DFT results

Crystal & Symmetry & Case & Method & Remark & Result \\
\hline
In₂GeS₄ & Pnma, no. 62 & CB electrons & r2SCAN+SOC & The undoped crystal's own electrons and holes change the coefficient by 10 μV/K or more up to 10¹⁸ per cm³ at 900 K, and the second set's often at heavier doping and lower temperature too. Those values hang on the gap, and on giving electrons and holes the same relaxation time. r2SCAN usually makes a gap too narrow. HSE06 gives these bands a gap of 1.30 eV & highest power factor over relaxation time (300 K) 2.4 ×10¹⁰ W/(m K² s); highest power factor over relaxation time (600 K) 8.6 ×10¹⁰ W/(m K² s); highest power factor over relaxation time (900 K) 17 ×10¹⁰ W/(m K² s) \\
C2H9ClFeN3O3S & P-1 & - & hybrid DFT (HSE06) & - & calculated band gap 2.54 eV \\
K2TcBr4Cl2 & C2/m & - & r2SCAN+rVV10 & - & calculated least direct gap 1.93 eV \\
rutile TiO₂ & P4₂/mnm, no. 136 & Mg–Mg defect pair (MgTi–MgTi) & DFT (r2SCAN) & sensitive to the host's soft mode; the host may rearrange around Mg_Ti–Mg_Ti(0) & metastable transition level above valence band (0/-1) -0.03 eV \\
ZrTiNi & Pnma & - & DFT (r2SCAN) & - & absorption of a small sphere in water (400 to 700 nm) 11 μm²/μm³; absorption of a small sphere in water (700 to 1350 nm) 4.5 μm²/μm³ \\
ZrMnCoGe & F-43m & - & PET-OMat-S (machine-learned potential) & - & volume 13.7 Å³ per atom \\
Mg₃Mn₂O₇ & Cmc2₁, no. 36 & - & r2SCAN+U & - & net magnetic moment 0.50 μB per atom \\
Ca6TaO8 & I4/mmm & - & DFT-PBEsol & - & density of states within about 0.4 eV of the Fermi level 0.291 states/eV per atom \\